r2SCAN meta-GGA gives Ba2GeTe4 (P21/m) a volume of the unit cell (Z = 2) of 544.3 Å³. r2SCAN meta-GGA gives ZrNbV4 (Cm) a unit cell volume (Z = 8) of 755.6 Å³. GGA-PBEsol gives PtIrGeSi3 (Cm) a unit cell volume of 192.2 Å³ and a number of atoms in the cell of 12. r2SCAN meta-GGA gives Ti2Fe3Al (P63/mmc) a volume of the conventional unit cell of 162.2 Å³ and a number of formula units Z of 2. GGA-PBEsol predicts that La4MoSbSe2 (P2/m) has a volume of the conventional unit cell (Z = 1) of 235.5 Å³. HSE06 hybrid DFT gives Cs2KInCl6 (R-3) a cell volume V (hexagonal axes, 30 atoms) of 1015 Å³. r2SCAN meta-GGA gives AuInTe2 (I-42m) a cell volume V of 559.2 Å³ and a number of atoms in the cell of 16. GGA-PBEsol predicts that AuIn (P63/mmc) has a unit cell volume (4 atoms) of 87.61 Å³. r2SCAN meta-GGA predicts that RbCuO2 (Cmcm) has a unit cell volume (16 atoms) of 311.4 Å³. r2SCAN meta-GGA predicts that rocksalt tin(II) sulfide (Fm-3m) has a volume of the unit cell of 195.5 Å³, a number of formula units Z of 4 and a volume per atom of 24.44 Å³. r2SCAN meta-GGA gives Cu10Sb3 (P63/m) a unit cell volume (Z = 2) of 369.2 Å³ and a volume per atom of 14.20 Å³. r2SCAN meta-GGA predicts that KTmAgO2 (P2/m) has a unit cell volume of 1279 Å³ and a number of formula units Z of 16. r2SCAN-L gives Cs2Ti2O5 (cesium dititanate) (C2/m) a unit-cell volume (18 atoms) of 322.9 Å³ and a volume per atom of 17.94 Å³. r2SCAN+SOC predicts that CaLaAl4 (F-43m) has a unit cell volume (24 atoms) of 523.8 Å³. DFT-LDA gives Ti2InC (P63/mmc) a unit cell volume (Z = 2) of 114.5 Å³. r2SCAN meta-GGA predicts that ordered TiGa0.5Al0.5 (P4/mmm) has a unit cell volume (4 atoms) of 62.84 Å³. GGA-PBEsol predicts that spinel MgTi2O4 has a unit cell volume (Z = 8) of 599.2 Å³ and a volume per atom of 10.70 Å³. r2SCAN+rVV10 predicts that Gd3O4Br (P4/mmm) has a conventional cell volume (Z = 1) of 139.2 Å³. r2SCAN+rVV10 gives MoSeS (molybdenum sulfide selenide) (P-6m2) a unit cell volume of 115.8 Å³ and a number of formula units Z of 2. GGA-PBEsol gives phenakite (beryllium silicate) a unit cell volume (hexagonal axes) of 1114 Å³, a number of atoms in the cell of 126 and a volume per atom of 8.840 Å³. GGA-PBEsol predicts that KZrCl3 (P63/mmc) has a unit cell volume (Z = 2) of 253.6 Å³. GGA-PBEsol gives RbCsBr2 (R-3m) a unit cell volume (hexagonal axes) of 520.1 Å³ and a number of formula units Z of 3. r2SCAN meta-GGA predicts that Ti5VC4 (C2/m) has a unit cell volume of 234.2 Å³ and a number of formula units Z of 2. GGA-PBEsol predicts that ZnPo (P63mc) has a unit-cell volume of 123.9 Å³ and a number of atoms in the cell of 4. PET-OMat-S (machine-learned potential) predicts that WMoCo6 (P4/mmm) has a cell volume V of 92.22 Å³, a number of atoms in the cell of 8 and a volume per atom of 11.53 Å³. r2SCAN+rVV10 gives TlBeGaCl4 (P21/m) a unit cell volume (Z = 2) of 342.4 Å³ and a volume per atom of 24.46 Å³. r2SCAN meta-GGA gives Sr3Ga2Al2 (Immm) a cell volume of 418.2 Å³ and a number of formula units Z of 2. r2SCAN meta-GGA gives AgRhS2 (R-3m) a unit cell volume (hexagonal axes, 12 atoms) of 231.8 Å³. GGA-PBE gives BaAu3Ga4 (P4/mmm) a conventional cell volume (Z = 1) of 178.7 Å³. EAM (force field) predicts that CoPdNi6 (P-6m2) has a conventional cell volume (Z = 1) of 92.47 Å³. GGA-PBEsol predicts that Sc2Pd3Ag (P4mm) has a volume of the conventional unit cell (6 atoms) of 100.7 Å³ and a volume per atom of 16.78 Å³. GGA-PBEsol gives LiMg2O4 (Imma) a unit cell volume of 294.5 Å³, a number of atoms in the cell of 28 and a volume per atom of 10.52 Å³.